| Crystal | Symmetry | Theory | Result |
|---|---|---|---|
| C₉H₁₁Cu₂N₁₅ | P1̄, No. 2 | r2SCAN+rVV10 | single-crystal elastic constant C11 57.3 GPa; single-crystal elastic constant C12 15.3 GPa; single-crystal elastic constant C13 16.9 GPa; single-crystal elastic constant C22 29.9 GPa; single-crystal elastic constant C23 18.3 GPa; single-crystal elastic constant C33 35.9 GPa |
| TiZrSe₄ | P2/m, No. 10 | r2SCAN+rVV10 | single-crystal elastic constant C46 -3.6 GPa |